DFT results

Compound & Space group & Functional & Shear modulus [GPa] & Tensile modulus [GPa] & Poisson ratio (ν) & Calculated density [g/cc] & Bulk modulus [GPa] & Universal anisotropy \\
\hline
Yb$_2$Ge & Pnma, No. 62 & r²SCAN & 22.3 & 57.1 & 0.28 & 9.01 & 39.3 & 1.7 \\